Ti₃O(PO₄)₃ in P2₁/m
functional: r2SCAN+U
mean electron effective mass: 8.60 electron masses

Ti₅Si in R32, dilute solid solution of copper
functional: DFT (r2SCAN)
heat of solution of Cu: -0.14 eV
heat of solution of Cu at saturation: 0.21 eV
change of volume by one atom of Cu: 0.3 Å³
excess of the heat at saturation over that from the element: 0.35 eV

KGeNbO₅ in C2/c
functional: DFT (r2SCAN)
electrons per atom (filled shells, K 3p): 6.0
band centre from the valence band top (filled shells, K 3p): -10.30 eV
electrons per atom (filled shells, Ge 4s): 0.5
band centre from the valence band top (filled shells, Ge 4s): -6.86 eV
electrons per atom (filled shells, Ge 4p): 0.9
band centre from the valence band top (filled shells, Ge 4p): -3.77 eV

pyrochlore Sc₂Si₂O₇, (111) plane strained biaxially by -1%
functional: DFT (r2SCAN)
theoretical smallest direct gap: 4.398 eV